DFT results

Q: What does PBEsol+DMFT give for tetragonal Sc2RuPt in P4/mmm (+2% biaxial strain in the (100) plane)?
A: The electronic heat capacity coefficient γ is 1.892 mJ/(mol K²).

Task: estimate the r²SCAN result for W2CoRh in P4/mmm.
Answer: energy above hull 95 meV/atom, cohesive energy 6.53 eV/atom, states at Fermi level 0.45 per eV per atom, unenhanced Sommerfeld coefficient 4.28 mJ/(mol K²), density 15.76 g/cm³ and formation energy with spin-orbit coupling 0.010 eV/atom

Task: estimate the PBEsol+DMFT result for tetragonal Co4Zn in I4/m (at 4 GPa).
Answer: electronic heat capacity coefficient γ 61.10 mJ/(mol K²)

Task: estimate the r²SCAN result for tetragonal Y2Ni3RhP4 in P-4m2.
Answer: energy above hull 56 meV/atom, cohesive energy 5.20 eV/atom, states at Fermi level 0.37 per eV per atom, unenhanced Sommerfeld coefficient 8.7 mJ/(mol K²) and density 6.60 g/cm³

Task: estimate the r2SCAN, harmonic result for orthorhombic Sc3BO6 in Pnma.
Answer: ratio of the lowest phonon gap's upper edge to its lower (1 if there is no gap) by r2SCAN 1.06, zero-point energy by r2SCAN 83.5 meV per atom and vibrational entropy at 298 K by r2SCAN 142 J/(mol K)

Task: estimate the r²SCAN result for ZrPd6Ga in P4/mmm.
Answer: energy above hull 0.0 meV/atom, cohesive energy 4.83 eV/atom, states at Fermi level 0.27 per eV per atom, unenhanced Sommerfeld coefficient 5.12 mJ/(mol K²) and density 10.82 g/cm³

Task: estimate the r2SCAN+rVV10 result for monoclinic Tl2U2ZrSe6 in C2/m.
Answer: energy above hull 36 meV/atom, cohesive energy 4.82 eV/atom, states at Fermi level 0.07 per eV per atom, unenhanced Sommerfeld coefficient 1.8 mJ/(mol K²), density 7.21 g/cm³ and formation energy with spin-orbit coupling -1.245 eV/atom

Q: What does r²SCAN give for orthorhombic Ba2PtH6 in Cmce?
A: The isochoric heat capacity (50 K) is 50.4 J/(mol K), the isochoric heat capacity (100 K) is 69.3 J/(mol K), the isochoric heat capacity (200 K) is 92.7 J/(mol K), the isochoric heat capacity (298 K) is 119.7 J/(mol K), the isochoric heat capacity (600 K) is 172.8 J/(mol K) and the isochoric heat capacity (1000 K) is 199.8 J/(mol K).

Q: What does r2SCAN+U give for rhombohedral In2AlCrO6 in R3?
A: The vibrational entropy (50 K) is 7 J/(mol K), the vibrational entropy (100 K) is 32 J/(mol K), the vibrational entropy (200 K) is 100 J/(mol K), the vibrational entropy (298 K) is 164 J/(mol K), the vibrational entropy (600 K) is 311 J/(mol K) and the vibrational entropy (1000 K) is 432 J/(mol K).

Task: estimate the PBEsol+DMFT result for tetragonal MoRu2Al in P4/mmm.
Answer: electronic heat capacity coefficient γ 6.304 mJ/(mol K²)

Task: estimate the r²SCAN result for monoclinic Fe6CN2 in C2/m.
Answer: energy above hull 137 meV/atom, cohesive energy 4.96 eV/atom, states at Fermi level 0.53 per eV per atom, unenhanced Sommerfeld coefficient 11.16 mJ/(mol K²) and density 6.93 g/cm³

Task: estimate the r²SCAN result for monoclinic LaMg3Ru in P21/m.
Answer: energy above hull 34 meV/atom, cohesive energy 3.22 eV/atom, states at Fermi level 0.57 per eV per atom, unenhanced Sommerfeld coefficient 6.70 mJ/(mol K²) and density 4.45 g/cm³